Simulation summary

With HSE06 hybrid DFT, we obtain for Ta2Pd (space group P4/nmm, No. 129) (at 2 gigapascals) a wavenumber of the lowest-lying optical phonon at the Brillouin zone centre (negative if imaginary) of 84.48 cm⁻¹. With vdW-DF-C09, we obtain for In7Zn2 (space group P-31m, No. 162) a wavenumber of the lowest-lying optical phonon at the Brillouin zone centre (negative if imaginary) of -37.00 cm⁻¹. With DFT (PBEsol), we obtain for YInO3 (space group Pnma) (+3% biaxial strain in the (001) plane, other dimensions held) a wavenumber of the lowest-lying optical phonon at the Brillouin zone centre (negative if imaginary) of 64.27 cm⁻¹. With DFT (PBEsol), we obtain for Pb2ZrO2Se2 (space group I4/mmm, No. 139) a wavenumber of the lowest-lying optical phonon at the Brillouin zone centre (negative if imaginary) of 30.93 cm⁻¹, an average ε∞ of 13.23 and a long-wavelength refractive index n∞ averaged over polarisation directions of 3.637. Calculations on Mg3HgSe4 (space group P-43m, No. 215) with PBEsol+D3(BJ) yield a wavenumber of the lowest-lying optical phonon at the Brillouin zone centre (negative if imaginary) of 36.03 cm⁻¹. With DFT (PBEsol), we obtain for RhPt5Ni4 (space group P4/mmm) a wavenumber of the lowest-lying optical phonon at the Brillouin zone centre (negative if imaginary) of 48.47 cm⁻¹. With HSE06 hybrid DFT, we obtain for Rb2CdZrO4 (space group I-4, No. 82) a wavenumber of the lowest-lying optical phonon at the Brillouin zone centre (negative if imaginary) of 56.89 cm⁻¹. Calculations on stannite Cu2CdSnS4 (space group I-42m) with PET-MAD-S 1.6 (machine-learned potential) yield a wavenumber of the lowest-lying optical phonon at the Brillouin zone centre (negative if imaginary) of 62.33 cm⁻¹. With DFT (PBEsol), we obtain for Ta2Ti3Ni (space group R-3m, No. 166) a wavenumber of the lowest-lying optical phonon at the Brillouin zone centre (negative if imaginary) of -86.73 cm⁻¹. With HSE06+D3, we obtain for Pb2CdI6 (space group P-31m, No. 162) a wavenumber of the lowest-lying optical phonon at the Brillouin zone centre (negative if imaginary) of 16.91 cm⁻¹. Calculations on InP (space group P63/mmc, No. 194) (at 2 gigapascals) with optB88-vdW yield a wavenumber of the lowest-lying optical phonon at the Brillouin zone centre (negative if imaginary) of 73.66 cm⁻¹. Calculations on RuPd2Si4 (space group R-3m) with MACE-MPA-0 (machine-learned potential) yield a wavenumber of the lowest-lying optical phonon at the Brillouin zone centre (negative if imaginary) of 78.90 cm⁻¹. Calculations on In5GaSe3S3 (space group P3m1, No. 156) (under biaxial strain of +2.25% in the (0001) plane) with PET-OMAD-S+D3(BJ) (machine-learned potential) yield a wavenumber of the lowest-lying optical phonon at the Brillouin zone centre (negative if imaginary) of 20.31 cm⁻¹. With SevenNet-l3i5 (machine-learned potential), we obtain for Cd2SnSiSb4 (space group I-4, No. 82) a wavenumber of the lowest-lying optical phonon at the Brillouin zone centre (negative if imaginary) of 32.51 cm⁻¹. Calculations on Ta8CuRuRh2 (space group I4/mmm) with PET-MAD-S 1.6 (machine-learned potential) yield a wavenumber of the lowest-lying optical phonon at the Brillouin zone centre (negative if imaginary) of -76.17 cm⁻¹. Calculations on Zr3Pt2RuZn3 (space group P-62m, No. 189) with PET-OMAD-S (machine-learned potential) yield a wavenumber of the lowest-lying optical phonon at the Brillouin zone centre (negative if imaginary) of 89.98 cm⁻¹. With DFT (PBEsol), we obtain for RuCu3 (space group I4/mmm, No. 139) a wavenumber of the lowest-lying optical phonon at the Brillouin zone centre (negative if imaginary) of 158.1 cm⁻¹, a basal-plane resistivity due to electron-phonon scattering at room temperature of 27.08 μΩ·cm, a phonon contribution to the c-axis resistivity at room temperature of 20.79 μΩ·cm, an electron-phonon coupling constant λ of 0.188 and an electronic mean free path at room temperature of 5.428 nm. Calculations on TiS (space group P63/mmc) (-2.4% biaxial strain in the (10-10) plane) with r2SCAN meta-GGA yield a wavenumber of the lowest-lying optical phonon at the Brillouin zone centre (negative if imaginary) of 250.8 cm⁻¹. With MACE-MPA-0+D3(BJ) (machine-learned potential), we obtain for Al4SeS3 (space group Cm, No. 8) (with the lattice vectors of Ga4SeS3) a wavenumber of the lowest-lying optical phonon at the Brillouin zone centre (negative if imaginary) of 71.40 cm⁻¹. With rVV10, we obtain for TiSe2 (space group P63mc, No. 186) (under biaxial strain of -1.6% in the (0001) plane) a wavenumber of the lowest-lying optical phonon at the Brillouin zone centre (negative if imaginary) of 20.81 cm⁻¹. Calculations on Ti4PAsBi2 (space group P2/m) with r2SCAN meta-GGA yield a wavenumber of the lowest-lying optical phonon at the Brillouin zone centre (negative if imaginary) of 65.23 cm⁻¹. With r2SCAN meta-GGA, we obtain for YZr3 (space group P4/mmm, No. 123) a wavenumber of the lowest-lying optical phonon at the Brillouin zone centre (negative if imaginary) of 68.60 cm⁻¹, a basal-plane resistivity due to electron-phonon scattering at room temperature of 61.82 μΩ·cm, a phonon contribution to the c-axis resistivity at room temperature of 69.36 μΩ·cm, an electron-phonon coupling constant λ of 0.761 and an electronic mean free path at room temperature of 2.313 nm. Calculations on ilmenite-type CaSnO3 with DFT (PBEsol) yield a wavenumber of the lowest-lying optical phonon at the Brillouin zone centre (negative if imaginary) of 151.3 cm⁻¹, a directionally averaged lattice thermal conductivity κL at room temperature of 10.85 W/mK, a κph(300 K) perpendicular to the c axis of 12.04 W/mK, a κL along the c axis at room temperature of 8.468 W/mK and an average lattice thermal conductivity of the isotopically pure crystal at room temperature of 11.00 W/mK. Measurements on CaSnO3 (Pnma) find a thermal conductivity of 0.0302 W/(cm K), or 3.02 W/(m K) (317.9 K, specimen density 5.08 g/cm3, 0.57% water absorption, second run) and a thermal conductivity of 0.03 W/(cm K) (337.4 K, specimen density 5.08 g/cm3, 0.57% water absorption, second run). With r2SCAN meta-GGA, we obtain for BiInS3 (space group P21/m, No. 11) (+1.6% (010) biaxial strain, out-of-plane dimension fixed) a wavenumber of the lowest-lying optical phonon at the Brillouin zone centre (negative if imaginary) of 41.18 cm⁻¹, an average ε∞ of 8.450 and a long-wavelength refractive index n∞ averaged over polarisation directions of 2.907.